r2SCAN shifted to the HSE06 gap gives BaBPO5 in P3121 an ordinary refractive index at 589 nm of 1.66 and a refractive index at 589 nm for light polarized along c of 1.67.